At the r2SCAN+rVV10 level, the (100) surface of monoclinic C$_{40}$H$_{26}$K$_2$O$_8$ [C2/c, monoclinic] (outermost layer a half-occupied layer of KH, subsurface O) shows an energy of occupied surface states above the valence band maximum of 0.17 eV, an E$_{CBM}$ − E$_{SS}$ (lowest unoccupied surface state) of 0.15 eV and a directionally averaged tensile surface stress of -0.4 N/m.
According to DFT (r2SCAN), the (110) surface of Mg2RuH6 [Fm-3m] (ending in half a plane of H over Mg2RuH2) has an energy of occupied surface states above the valence band maximum of 0.52 eV and a directionally averaged tensile surface stress of 0.0 N/m.
According to r2SCAN+U, the (001) surface of NiGa2O4 [P4122] (ending in half a plane of Ga over NiGaO4) has an energy of occupied surface states above the valence band maximum of 0.58 eV and a directionally averaged tensile surface stress of 0.0 N/m.
At the r2SCAN+U+rVV10 level, the (001) surface of alpha-VO(SO$_4$) [P4/n, tetragonal] (outermost layer O, subsurface 4 O) shows an energy of occupied surface states above the valence band maximum of 0.33 eV and a directionally averaged tensile surface stress of 0.3 N/m.
At the DFT (r2SCAN) level, the (011) surface of orthorhombic ZnCoPdO$_4$ [Imma, orthorhombic] (outermost layer a half-occupied layer of Pd, subsurface Zn) shows an energy of occupied surface states above the valence band maximum of 0.16 eV and a directionally averaged tensile surface stress of 1.6 N/m.
According to r2SCAN+U, the (100) surface of orthorhombic TbFeO$_3$ [Pnma, orthorhombic] (outermost layer 2 O, subsurface Tb) (remark: 4f levels left out) has an energy of occupied surface states above the valence band maximum of 0.24 eV and a directionally averaged tensile surface stress of 0.9 N/m.
According to DFT (r2SCAN), the (100) surface of In4GeS4 [Pa-3] (ending in In over In and 2 S) has an energy of occupied surface states above the valence band maximum of 0.36 eV and a directionally averaged tensile surface stress of -0.2 N/m.
According to r2SCAN+U, the (100) surface of Cs3Co(NO2)6 [Fm-3] (ending in half a plane of Cs over 2 O) has an energy of occupied surface states above the valence band maximum of 0.12 eV and a directionally averaged tensile surface stress of 0.1 N/m.
At the r2SCAN+U level, the (111) surface of monoclinic Nd$_2$CoMnO$_6$ [P2$_1$/c, monoclinic] (outermost layer O, subsurface 3 O) (remark: 4f levels left out) shows an energy of occupied surface states above the valence band maximum of 0.25 eV, an E$_{CBM}$ − E$_{SS}$ (lowest unoccupied surface state) of 0.50 eV and a directionally averaged tensile surface stress of 1.8 N/m.
According to DFT (r2SCAN), the (010) surface of monoclinic YAgW$_2$O$_8$ [C2/m, monoclinic] (outermost layer Y, subsurface 2 O and W) has an energy of occupied surface states above the valence band maximum of 0.21 eV, an E$_{CBM}$ − E$_{SS}$ (lowest unoccupied surface state) of 0.17 eV and a directionally averaged tensile surface stress of -0.1 N/m.
At the r2SCAN+U level, the (010) surface of monoclinic CrSb(PO$_4$)$_2$ [P2$_1$/m, monoclinic] (outermost layer 2 O, subsurface CrSbP$_2$O$_4$) shows an energy of occupied surface states above the valence band maximum of 0.50 eV, an E$_{CBM}$ − E$_{SS}$ (lowest unoccupied surface state) of 0.11 eV and a directionally averaged tensile surface stress of 0.3 N/m.
At the DFT (r2SCAN) level, the (11$\bar{1}$) surface of monoclinic Cs$_3$PuO$_4$(OH)$_2$·3H$_2$O [C2/c, monoclinic] (outermost layer H, subsurface 2 Cs) shows an energy of occupied surface states above the valence band maximum of 0.15 eV and a directionally averaged tensile surface stress of 0.3 N/m.
At the r2SCAN+rVV10 level, the (001) surface of Na(H3PO4)(HSO4) [P21] (ending in O over Na) shows an energy of occupied surface states above the valence band maximum of 0.28 eV and a directionally averaged tensile surface stress of 0.0 N/m.
According to r2SCAN+U, the (10$\bar{1}$4) surface of rhombohedral SrMn(CO$_3$)$_2$ [R$\bar{3}$, rhombohedral] (outermost layer O, subsurface O and SrMnC$_2$O$_2$) has an energy of occupied surface states above the valence band maximum of 0.10 eV and a directionally averaged tensile surface stress of 1.4 N/m.
At the r2SCAN+U level, the (001) surface of orthorhombic MnSiO$_3$ [Pbcn, orthorhombic] (outermost layer O, subsurface SiO) shows an energy of occupied surface states above the valence band maximum of 0.39 eV and a directionally averaged tensile surface stress of 0.7 N/m.
According to DFT (r2SCAN), the (10$\bar{1}$) surface of monoclinic AgPO$_3$ [P2$_1$/c, monoclinic] (outermost layer O, subsurface Ag, PO$_2$, O and P) has an energy of occupied surface states above the valence band maximum of 0.15 eV and a directionally averaged tensile surface stress of 0.2 N/m.
According to r2SCAN+U, the (010) surface of Ca2MnHfO6 [P21/c] (ending in O over O and Ca) has an energy of occupied surface states above the valence band maximum of 0.72 eV, an E$_{CBM}$ − E$_{SS}$ (lowest unoccupied surface state) of 0.26 eV and a directionally averaged tensile surface stress of 0.6 N/m.
At the DFT (r2SCAN) level, the (010) surface of CaTiN2 [Pmmn] (ending in CaTiN2 over CaTiN2) shows an energy of occupied surface states above the valence band maximum of 0.11 eV and a directionally averaged tensile surface stress of 1.3 N/m.
According to r2SCAN+U, the (111) surface of monoclinic La$_2$NiMnO$_6$ [P2$_1$/c, monoclinic] (outermost layer 2 O, subsurface 2 O and O) has an energy of occupied surface states above the valence band maximum of 0.12 eV, an E$_{CBM}$ − E$_{SS}$ (lowest unoccupied surface state) of 0.35 eV and a directionally averaged tensile surface stress of 1.1 N/m.
At the r2SCAN+U level, the (010) surface of epsilon-Fe$_2$O$_3$ (outermost layer O, subsurface a half-occupied layer of O and Fe) shows an energy of occupied surface states above the valence band maximum of 0.42 eV, an E$_{CBM}$ − E$_{SS}$ (lowest unoccupied surface state) of 0.24 eV and a directionally averaged tensile surface stress of 0.9 N/m.